| Formula | Space group | Method | Result |
|---|---|---|---|
| Ta3MnBa4O12 | Im-3m, #229 | r2SCAN+U | field gradient's asymmetry (Ta) 0.00; quadrupole coupling size (Ta) 3242 MHz; highest NQR line (Ta) 695 MHz |
| Au3Ag2S3 | C2, #5 | r2SCAN+rVV10 | field gradient's asymmetry (Ag) 0.96 |
| MnBiBa2O6 | Fm-3m, #225 | r2SCAN+U | field gradient's asymmetry (O) 0.00; quadrupole coupling size (O) 8.21 MHz; highest NQR line (O) 2.46 MHz |
| PtRhYSi2 | I-4m2, #119 | r2SCAN | field gradient's asymmetry (Y) 0.00; field gradient Vzz (Rh) -2.20 ×10²¹ V/m²; field gradient's asymmetry (Rh) 0.00 |
| Cu3CaBa4O9 | Pm-3n, #223 | r2SCAN | field gradient's asymmetry (Cu) 0.16; quadrupole coupling size (Cu) 51.8 MHz; highest NQR line (Cu) 26.0 MHz |